| compound | space group | case | functional | remark | result | experimental value |
|---|---|---|---|---|---|---|
| Mo₂ScKO₈ | P3̄m1, no. 164 | - | HSE06 | - | calculated direct gap E_g^dir 5.19 eV | - |
| W3Ir2Ni | P4/mmm | - | PET-OMat-S (machine-learned potential) | - | V/N 15 A^3/atom | - |
| BaMo2O5(SeO3)2 | Cmc21 | - | r2SCAN | - | V_zz at the Ba nucleus -9.64 ×10²¹ V/m²; asymmetry parameter of the electric field gradient at Ba 0.79; abs(C_Q) for Ba 55.0 MHz; highest NQR transition frequency for Ba 30.2 MHz; V_zz at the Mo nucleus -6.27 ×10²¹ V/m²; asymmetry parameter of the electric field gradient at Mo 0.33 | - |
| WY₂O₆ | P2₁2₁2₁, no. 19 | T = 600 K | r2SCAN | - | lattice thermal conductivity 2.0 W/m·K; isotopically pure κ_ph 2.0 W/m·K; lattice contribution to the thermal conductivity with 100 nm grains 1.7 W/m·K; thermal diffusivity due to phonons 0.68 mm²/s; volumetric heat capacity at constant volume 2.95 MJ/(m³ K); heat-capacity-weighted anharmonic phonon linewidth as a percentage of frequency 5.3 | - |
| Al₃AgCu₂ | P4/mmm, no. 123 | - | r2SCAN | - | crystal density 6.151 g/cc; mean nearest-neighbour distance 2.615 Å; a 2.810 Å; length of lattice vector c 10.80 Å; average distance from the Cu site to its 8 nearest neighbors 2.583 Å | - |
| BiCuOS | P4/nmm | - | r2SCAN+rVV10 | - | total magnetic moment per atom 0.0 μB per atom | - |
| ZnNiCoO₄ | Imma, no. 74 | P = 2.5 GPa | PBEsol | - | total magnetic moment per atom 0.1 μB per atom | - |
| SnY₂Ge₂ | P4/mbm, no. 127 | - | r2SCAN | elastically unstable | crystal density 6.31 g/cc | - |
| WPbCu₆S₈ | F4̄3m, no. 216 | - | PET-OMAD-S (machine-learned potential) | - | K_0 60 GPa | - |
| GeSiO4 | Cmmm | temperature: 300 | Boltzmann equation in r2SCAN | - | isotropic average of the lattice thermal conductivity tensor at 300 K (Boltzmann transport, r2SCAN meta-GGA) 52.59 W/m·K; lattice thermal conductivity along the least conductive direction at 300 K (r2SCAN) 40.9 W/m·K; κ_ph anisotropy ratio (max/min, 300 K, r2SCAN-BTE) 1.68; mean relative spectral width of the phonon modes at 300 K from Boltzmann transport theory at the r²SCAN level 0.70 %; relative coherence contribution to the lattice thermal conductivity at 300 K (BTE, r2SCAN) 0.70 % | - |
| RbAuSe₂O₈ | C2/m, no. 12 | T = 300 K | r2SCAN | - | median heat-carrier speed 1.8 km s⁻¹ | - |
| Cr₃MnTl₃Se₈ | R3̄m, no. 166 | - | r2SCAN | - | net magnetization 0.38 T; Fermi-level spin polarization 71 % | - |
| Sn₂Ni₃As₂ | R3̄m, no. 166 | - | r2SCAN | - | wavelength of the reflectance dip 420 nm; reflectance R(λ_dip) 51 % | - |
| Mg2HfPt3 | P-3m1 | - | r2SCAN | - | mean net atomic charge of Mg from Bader analysis 1.63 e; mean net atomic charge of Hf from Bader analysis 1.91 e; mean net atomic charge of Pt from Bader analysis -1.72 e | - |
| GaCuTe₄Cl₄ | P2₁/c, no. 14 | - | r2SCAN+rVV10 | - | energy above the ground-state hull 0.0 meV/atom; cohesive energy of the solid 2.98 eV per atom; crystal density 4.49 g/cc; E_form (SOC) -0.732 eV per atom | - |
| NH₄MgBr₃ | P6₃, no. 173 | - | r2SCAN + spin-orbit coupling | - | SOC-induced valence-band spin splitting 3 meV; SOC-induced conduction-band spin splitting 0.00 meV | - |
| D019 Rh₃Mo | - | - | r2SCAN | - | average on-site harmonic force constant for molybdenum 196 N/m; average on-site harmonic force constant for rhodium 209 N/m | - |
| Ag₂Se | P4/nmm, no. 129 | - | HSE06 | - | calculated direct gap E_g^dir 2.63 eV; crystal density 6.14 g/cc; formation energy ΔE_cp relative to the most competing phases -47 meV/atom | Ag2Se (P212121): band gap = 0.07 eV (approximate), density = 8.19 g/cm³ |
| Ga₂AuCuTe₄ | I4̄, no. 82 | - | r2SCAN+rVV10 | - | energy above the ground-state hull 22 meV/atom; cohesive energy of the solid 3.27 eV per atom; crystal density 6.70 g/cc; E_form (SOC) -0.260 eV per atom | - |
| YLuTe₃ | R3m, no. 160 | neutral tellurium monovacancy (VTe) | HSE06+D3 | - | change in total cell magnetization due to one vacancy 0.00 μ_B | - |
| crystalline Ni₃Al/a-ZrO₂ stack, interfacial oxygen 2 nm⁻² | - | - | r2SCAN | a learned potential made the glass; this method failed its lab check | eWF 4.188 eV | - |
| Al₂InLa₉ | P4/mmm, no. 123 | - | r2SCAN | - | abs(C_Q) for Al 0.433 MHz; highest NQR transition frequency for Al 0.130 MHz | - |
| SnCu₂Te₂ | C2/c, no. 15 | - | r2SCAN+rVV10 | - | average electron effective mass 0.21 mₑ | - |
| BaAgInSn2 | I4mm | - | r2SCAN | - | mean net atomic charge of Ba from Bader analysis 1.28 e; mean net atomic charge of Ag from Bader analysis -0.55 e; mean net atomic charge of In from Bader analysis -0.16 e; mean net atomic charge of Sn from Bader analysis -0.29 e | - |